First-principles data

According to r²SCAN, HfVMn4 intermetallic (R3m) has a site moments (Hf) of -0.23 μB and a site moments (V) of -2.13 μB.

According to HSE06+SOC, p-type conduction in zinc beryllium sulfide ZnBe2S3 (Fdd2) has a Seebeck coefficient at 300 K (doping 1e+18 per cm³) of 550 μV/K, a Seebeck coefficient at 300 K (doping 1e+19 per cm³) of 356 μV/K, a Seebeck coefficient at 300 K (doping 1e+20 per cm³) of 185 μV/K and a Seebeck coefficient at 300 K (doping 1e+21 per cm³) of 63 μV/K.

According to r²SCAN+rVV10 shifted to the HSE06 gap, TcBr3Cl (Cc) has a refractive index at 589 nm (at 48° from a) of 2.55, a refractive index at 589 nm (at 6° from b) of 2.59 and a refractive index at 589 nm (at 15° from c) of 2.67.

At the SCAN+rVV10 level, SrVSbO6 (P-1) (P-1 order with 67% unlike pairs) (remark: doubtful) shows a mean electron mass of 3.23 m_e.

At the r²SCAN+U level, CsGdFeO3 (P21/m) shows an electron density of states mass of 1.5 m_e, an effective density of conduction states at 300 K of 4.4e+19 per cm³, a distance to the next conduction band of its spin of 0.01 eV, a hole mass of 4.3 m_e, a hole density of states mass of 6.2 m_e and an effective density of valence states at 300 K of 3.9e+20 per cm³.

According to r²SCAN, K2Cd2F7 (Cmmm) has a nearest neighbours (Cd–F) of 2.25 Å and a nearest neighbours (K–F) of 2.54 Å.

According to r²SCAN+rVV10, the lanthanum yttrium phosphide La4YP5 (I4/m) has an electrons per atom (filled shells, La 5d) of 1.9, an electrons per atom (filled shells, La 4f) of 0.2, a band centre from the Fermi level (filled shells, La 4f) of -1.20 eV, an electrons per atom (filled shells, Y 4d) of 1.8, an electrons per atom (filled shells, P 3p) of 4.0 and a band centre from the Fermi level (filled shells, P 3p) of -1.60 eV.

At the r²SCAN with HSE06 band edges level, Ga on Cu's site in CuAuGa2O4 (P-6m2) (in the growth that favours it most) (remark: further charges may be stable) shows a formation energy with Fermi level at valence band top (charge +2) of 2.42 eV, a formation energy with Fermi level at valence band top (charge +1) of 2.56 eV and a formation energy with Fermi level at valence band top (charge 0) of 3.29 eV.

According to r²SCAN, the (411) facet of dysprosium lead tin boride Dy12Pb3SnB4 (Im-3m) has a surface energy of 1.37 J/m2.

At the r²SCAN level, Pd14AuZn (Amm2) shows an energy of formation of -0.08 eV/atom.

According to r²SCAN, NbPd6Cu5 (Cmmm) has an electrons per atom (filled shells, Nb 4d) of 4.0, a band centre from the Fermi level (filled shells, Nb 4d) of -3.58 eV, an electrons per atom (filled shells, Pd 4d) of 9.3, a band centre from the Fermi level (filled shells, Pd 4d) of -3.28 eV, an electrons per atom (filled shells, Cu 3d) of 9.8 and a band centre from the Fermi level (filled shells, Cu 3d) of -2.47 eV.

At the HSE06+SOC level, holes in BaAl4S7 (Pmn21) shows a Seebeck coefficient at 600 K (doping 1e+18 per cm³) of 678 μV/K, a Seebeck coefficient at 600 K (doping 1e+19 per cm³) of 480 μV/K, a Seebeck coefficient at 600 K (doping 1e+20 per cm³) of 282 μV/K and a Seebeck coefficient at 600 K (doping 1e+21 per cm³) of 97 μV/K.

According to r²SCAN, Na3AsS3 (P213) has a gap slope with pressure of 1.2 meV/GPa, a calculated gap slope with log volume of -0.03 eV, a calculated least direct gap slope with log volume of 0.16 eV and a hydrostatic bulk modulus of 25.2 GPa.

At the r²SCAN level, CrCo3 intermetallic (Pmmn) shows a net moment of 0.40 μB/atom.

According to r²SCAN, the yttrium nickel arsenide YNi4As2 (P42/mnm) has an interband ε2 (3 eV) of 9.6 and an interband ε2 (5 eV) of 9.3.

At the AK13 level, the scandium indium nitride ScIn2N3 (Cmc21) (lattice fixed to that of ScGa2N3) shows a calculated smallest direct gap of 2.252 eV.

According to PET-OMat-S (machine-learned potential), Sr2IrRhIn4 intermetallic (Amm2) (remark: without LO-TO splitting) has a top optical phonon of 143 cm-1.

According to r²SCAN, RhPdZnAl intermetallic (P4mm) (+3% [110] uniaxial strain) has a lowest optical phonon at the zone centre (negative if imaginary) of 110.9 cm⁻¹.

According to r²SCAN, RhIrPt2 intermetallic (P4/nmm) has an energy of formation of -0.01 eV/atom.

At the r²SCAN+rVV10 level, U3Bi4 intermetallic (I-43d) shows a sizes of spin moments (with spin-orbit coupling, U) of 2.41 μB.

According to G₀W₀@r²SCAN (with r²SCAN's spin-orbit coupling added), 2H-SnS2 (P-3m1) has a calculated least direct gap by G0W0 with spin-orbit coupling of 2.85 eV and a calculated excess of the least direct gap over the band gap by G0W0 with spin-orbit coupling of 0.55 eV.

At the r²SCAN level, Ca5InSi2 (I4/mcm) shows a field gradient Vzz (Si) of 2.57 ×10²¹ V/m² and a field gradient's asymmetry (Si) of 0.91.

At the r²SCAN+SOC level, p-type conduction in Sc2TeO6 (P321) (remark: The holes are so heavy that they may hop rather than move in bands, which the calculation assumes) shows a Seebeck coefficient at 900 K (doping 1e+18 per cm³) of 875 μV/K, a Seebeck coefficient at 900 K (doping 1e+19 per cm³) of 677 μV/K, a Seebeck coefficient at 900 K (doping 1e+20 per cm³) of 479 μV/K and a Seebeck coefficient at 900 K (doping 1e+21 per cm³) of 282 μV/K.

According to optB88-vdW, CdTiGa2 intermetallic (P4/mmm) has a volume of 17.1 Å³/atom.